First-principles data

| Formula | Symmetry | System | Theory | Result |
|---|---|---|---|---|
| MgSi | Cmcm | - | r²SCAN | Si 3p orbital occupancy per atom 3.6; barycentre of the filled part of the Si 3p band referenced to the Fermi energy -3.75 eV |
| CsRbLi4BiSb | Pmm2 | at 2 GPa | vdW-DF2 | lowest zone-center optical phonon frequency (negative if imaginary) 41.47 cm-1 |
| AlAu3Ba2 | Pmm2, No. 25 | - | r²SCAN | Bader volume averaged over Ba sites 27.0 Å³; Bader volume averaged over Au sites 33.2 Å³; Bader volume averaged over Al sites 17.3 Å³ |
| Br4GeLiRb | P21/m, No. 11 | - | r2SCAN+rVV10 | effective mass of electrons 0.57 m0 |